First-principles data

periclase (magnesium oxide) by rev-vdW-DF2 => hole effective mass (harmonic mean over directions) 0.854 m₀
rutile tin dioxide, biaxially strained by +1.5% in the (001) plane by mBJ => hole effective mass (harmonic mean over directions) 1.779 m₀
diamond (carbon), (001) plane strained biaxially by +1.6%, remaining dimensions unchanged by SCC-DFTB (tight binding) => hole effective mass (harmonic mean over directions) 0.431 m₀, strain energy per atom 11.84 meV atom⁻¹, average in-plane normal stress (+ tensile, − compressive) 20.29 GPa; vs experiment: C (diamond, Fd-3m): hole mass = 1.1 m_e (single crystal, effective mass from Hall data, natural p-type, Hall measurements)
InY2N3 (space group P-3m1) by PBEsol (remark: doubtful) => hole effective mass (harmonic mean over directions) 0.559 m₀